We ran r2SCAN+U on the europium chromium oxide Eu₂Cr₂O₇ (C2/m) and found that its average Bader charge of Eu is 2.00 e, its average Bader charge of Cr is 2.06 e and its average Bader charge of O is -1.16 e.

When intermetallic PdCuAuIn (F-43m) is calculated with DFT-r2SCAN, the average Bader charge of Pd is -0.34 e, the average Bader charge of Cu is 0.15 e, the average Bader charge of Au is -0.50 e and the average Bader charge of In is 0.69 e.

When F₃ORe (P4₂/mnm) is calculated with r2SCAN+rVV10, the average Bader charge of Re is 2.69 e, the average Bader charge of O is -0.95 e and the average Bader charge of F is -0.58 e.

When ordered Ba₀.₅Sr₁.₅Ni (C2/m) is calculated with r2SCAN+rVV10, the average Bader charge of Ba is 0.68 e, the average Bader charge of Sr is 0.65 e and the average Bader charge of Ni is -1.32 e.

When intermetallic Ca₆PdAg (I4/mmm) is calculated with DFT-r2SCAN, the average Bader charge of Ca is 0.66 e, the average Bader charge of Pd is -2.09 e and the average Bader charge of Ag is -1.85 e.

When the thallium vanadium chloride Tl₃VCl₆ (P2₁/c) is calculated with r2SCAN+U+rVV10, the average Bader charge of Tl is 0.76 e, the average Bader charge of V is 1.79 e and the average Bader charge of Cl is -0.68 e.

When the barium strontium iridium oxide Ba₃SrIr₂O₉ (P-3m1) is calculated with DFT-r2SCAN, the average Bader charge of Ba is 1.60 e, the average Bader charge of Sr is 1.57 e, the average Bader charge of Ir is 2.02 e and the average Bader charge of O is -1.15 e.

We ran r2SCAN+rVV10 on the barium arsenide BaAs (P-62m) and found that its average Bader charge of Ba is 1.30 e and its average Bader charge of As is -1.30 e.

When CoP4O11 (P21/c) is calculated with r2SCAN+U, the average Bader charge of Co is 1.57 e, the average Bader charge of P is 3.88 e and the average Bader charge of O is -1.55 e.

When the potassium uranium plutonium selenide K₂UPuSe₄ (P2/m) is calculated with r2SCAN+rVV10, the average Bader charge of K is 0.80 e, the average Bader charge of U is 1.87 e, the average Bader charge of Pu is 1.69 e and the average Bader charge of Se is -1.29 e.

When intermetallic IrZn₆ (Fm-3m) is calculated with DFT-r2SCAN, the average Bader charge of Ir is -1.12 e and the average Bader charge of Zn is 0.19 e.

When AsNpTe (P2₁/m) is calculated with r2SCAN+rVV10, the average Bader charge of Np is 1.58 e, the average Bader charge of As is -0.61 e and the average Bader charge of Te is -0.97 e.